First-principles data

| formula | space group | case | method | remark | result |
|---|---|---|---|---|---|
| As6Cd7Si | P213 | - | HSE06 | - | calculated least direct gap 0.16 eV |
| AsBa2PPd6 | R-3m | - | r²SCAN | - | unscreened plasma energy of free electrons 2.74 eV; least unscreened plasma energy over polarisations 2.21 eV; lowest plasmon 19.82 eV; sunlight absorbed by an opaque piece 53 %; daylight through a 10 nm film 31 %; width of hyperbolic range 0.00 eV |
| Mg7Sb | P-6m2 | neutral Mg vacancy (site 1 of 3), 48-atom cell | PBEsol | doubtful | density of states within about 0.4 eV of the Fermi level 0.436 states/eV per atom |
| Ga9SnY2 | P4/mmm | - | r²SCAN | - | nearest neighbours (Ga–Ga) 2.97 Å; nearest neighbours (Y–Ga) 2.99 Å; nearest neighbours (Ga–Sn) 3.01 Å |
| AlLuSi | Cmcm | - | r²SCAN | - | plasma energy 4.5 eV; root mean square Fermi speed 0.74 ×10⁶ m/s; states of both spins at Fermi level 0.26 per eV per atom; electron phonon coupling lambda 0.27; transport electron phonon coupling 0.27; phonon energy below which half of the transport coupling lies 25 meV |
| Co4Sc5Sn | P4/mmm | - | r²SCAN | - | resistivity times mean free path along worst axis 61.3 ×10⁻¹⁶ Ω m²; spin polarisation of current 58 % |
| N3Ti2Zr | I4/mmm | uniaxially strained by -2.25% along [110] | r²SCAN | - | volume 10.4 Å³/atom |
| Ca3Ir4Ga4 | I-43m | - | r²SCAN | - | nearest neighbours (Ir–Ga) 2.37 Å; nearest neighbours (Ca–Ga) 3.13 Å |
| KIrGe | P4/nmm | - | r²SCAN | - | volume 24.1 Å³/atom |
| WCoP2 | P63/mmc | - | r²SCAN | - | shear modulus 136 GPa; Young's modulus 341 GPa; Poisson ratio 0.25; density 9.68 g/cm³; hydrostatic bulk modulus 229 GPa; universal anisotropy index 0.15 |
| Lu2CBr2 | R-3m | - | r2SCAN+rVV10 | - | field gradient Vzz (Br) 5.55 ×10²¹ V/m²; field gradient's asymmetry (Br) 0.00; quadrupole coupling size (Br) 41.4 MHz; highest NQR line (Br) 20.7 MHz |
| Ni4PtSr | P-6m2 | - | PET-OMat-S (machine-learned potential) | - | formation energy -0.14 eV/atom |
| orthorhombic CdP2 | - | - | r2SCAN+rVV10 | - | bulk modulus 65 GPa |
| YMg2Ni | Cmcm | - | r²SCAN | - | electrons outside the atoms per formula unit 0.08 |
| a-Ti22.6Ta9.2O68.2 | - | - | r2SCAN with HSE06's shift | a learned potential made the glass | calculated Tauc gap 4.154 eV; refractive index at 633 nm 2.312 |
| BaF8In2 | C2/m | holes | HSE06 + spin-orbit coupling | The holes are so heavy that they may hop rather than move in bands, which the calculation assumes | Seebeck coefficient at 300 K (doping 1e+18 per cm³) 756 μV/K; Seebeck coefficient at 300 K (doping 1e+19 per cm³) 558 μV/K; Seebeck coefficient at 300 K (doping 1e+20 per cm³) 360 μV/K; Seebeck coefficient at 300 K (doping 1e+21 per cm³) 162 μV/K |
| CoNiTi2 | P4/mmm | - | r²SCAN | - | states at the Fermi level 0.81 per eV per atom |
| (100) AsRhS surface | Pmn21 | thickness t = 9.1 Å | SOGGA | doubtful: it includes the strain energy of another functional's geometry | surface energy 1.63 J/m2 |
| Br6CdFe2I2 | P-3 | - | r2SCAN+U+rVV10 | - | largest spin moment within a sphere 3.83 μB |
| AsBa4 | Fdd2 | - | r2SCAN+rVV10 | - | magnetic moment 0.19 μB/atom |
| (112) Co2GeTa surface | I4/mmm | - | r²SCAN | - | work function 4.64 eV |
| MgZnW2N4 | P-3m1 | - | r²SCAN | - | electron mass (in the ab plane) 1.0 m_e; electron mass (along c) 0.38 m_e |
| orthorhombic HfGeTe4(010) on orthorhombic SnS(100) | - | - | r2SCAN+rVV10 | - | work of separation 0.22 J/m²; shortest distance across 3.48 Å; interface dipole 0.05 eV |
| Ga5LiRh | P4/mmm | - | r²SCAN | - | colour CIELAB (L*) 85; colour CIELAB (a*) -3; colour CIELAB (b*) 5; colour CIELAB (C*) 5 |